Simulation summary

compound	symmetry	method	C_abs/V of a small sphere in water (400–700 nm) [μm²/μm³]	C_abs/V of a small sphere in water (700–1350 nm) [μm²/μm³]
tetragonal V2Ru3Pt	I4_1/amd	r²SCAN	7.3	2.5
Y2Ru2In	P4/mbm	r²SCAN	12	3.8
Sc8P3Se4	C2/m	r²SCAN	19	13
monoclinic La2PtZn	P2_1/m	r²SCAN	28	5.0
cubic NbFe2Ru	F-43m	r²SCAN	9.8	3.5
tetragonal PbTe3	I4/mmm	r2SCAN+rVV10	9.0	5.2
orthorhombic Sr3Ag4Zn4	Immm	r²SCAN	27	3.9
rhombohedral Ge5Te6	R-3m	r2SCAN+rVV10	7.2	3.0
tetragonal Ti2WGa2	P4/mbm	r²SCAN	12	6.2
Sc2NiAuC	P4/mmm	r²SCAN	21	8.3
trigonal La2Au6Ga	P-3m1	r²SCAN	26	4.7
orthorhombic BaCu2P4	Fddd	r²SCAN	8.8	2.9
tetragonal Co3P2	P-4m2	r²SCAN	13	3.7
monoclinic Hf8C3N2	C2/m	r²SCAN	17	6.4
hexagonal ZrPdP	P-62m	r²SCAN	12	5.9
tetragonal CaAg4Al2	I4/mmm	r²SCAN	18	4.5